Computed values

crystal & space group & method & result \\
\hline
K2IrF6 & P-3m1 & DFT-PBEsol & unit-cell volume (9 atoms) 132.5 Å³ \\
MoBi2O6 & P21/c, #14 & DFT-PBE & unit-cell volume 2272 Å³; number of formula units Z 16; volume per atom 15.78 Å³ \\
Ni3Pt & C2/m, #12 & PET-OMat-S (machine-learned potential) & unit-cell volume 193.9 Å³; number of atoms in the cell 16 \\
tetragonal Fe3B & I-4, #82 & DFT-r2SCAN & unit-cell volume 316.2 Å³; number of formula units Z 8; volume per atom 9.880 Å³ \\
PdTeSe2 & P2/c & DFT-r2SCAN & unit-cell volume (Z = 2) 194.8 Å³ \\
PdCo2RuSi8 & Pmmm, #47 & DFT-PBEsol & unit-cell volume (12 atoms) 165.4 Å³ \\
CaInScSe3 & Cmcm, #63 & DFT-PBEsol & unit-cell volume 625.8 Å³; number of formula units Z 4 \\
NbCo2Cu3Al2 & P3m1 & DFT-r2SCAN & unit-cell volume (Z = 1) 104.7 Å³; volume per atom 13.08 Å³ \\
Al2InN3 & Cmc21, #36 & PET-MAD-S 1.6 (machine-learned potential) & unit-cell volume (Z = 4) 285.0 Å³ \\
TaRb3Br2F6 & C2/m, #12 & DFT-r2SCAN & unit-cell volume 692.2 Å³; number of atoms in the cell 24; volume per atom 28.84 Å³ \\
TaLuO4 & P-4m2, #115 & PET-OMAD-S (machine-learned potential) & unit-cell volume (6 atoms) 66.53 Å³ \\
InYSe3 & P21/m, #11 & DFT-HSE06 & unit-cell volume (Z = 2) 312.8 Å³ \\
PtWSe4 & P2/m, #10 & rVV10 & unit-cell volume 135.6 Å³; number of formula units Z 1 \\
Mo3Li2Se4 & P1, #1 & DFT-r2SCAN & unit-cell volume 337.7 Å³; number of formula units Z 2; volume per atom 18.76 Å³ \\
AgScPuS4 & Imma & DFT-r2SCAN & unit-cell volume (28 atoms) 659.7 Å³; volume per atom 23.56 Å³ \\
PdBaSbF & P4/nmm, #129 & DFT-r2SCAN & unit-cell volume 188.6 Å³; number of formula units Z 2 \\
VTaO5 & Pmn21, #31 & PET-OMat-S (machine-learned potential) & unit-cell volume 187.4 Å³; number of formula units Z 2 \\
SnCoMn2 & F-43m, #216 & PET-OMat-S (machine-learned potential) & unit-cell volume 220.9 Å³; number of formula units Z 4 \\
CuAgSrGe2 & I-4m2, #119 & PET-OMAD-S (machine-learned potential) & unit-cell volume 194.8 Å³; number of formula units Z 2; volume per atom 19.48 Å³ \\
CuAuZr2 & I4/mmm, #139 & DFT-HSE06 & unit-cell volume 148.3 Å³; number of atoms in the cell 8 \\
Zr8NO2 & P-3m1, #164 & DFT-PBEsol & unit-cell volume (11 atoms) 198.4 Å³ \\
NiAs-type TiS & - & SevenNet-0 (machine-learned potential) & unit-cell volume (Z = 2) 59.65 Å³; volume per atom 14.91 Å³ \\
TbB6 & Pm-3m, #221 & DFT-PBEsol & unit-cell volume 68.24 Å³; number of atoms in the cell 7; volume per atom 9.749 Å³ \\
rock-salt SiC & Fm-3m, #225 & DFT-r2SCAN & unit-cell volume (Z = 4) 65.42 Å³; volume per atom 8.178 Å³ \\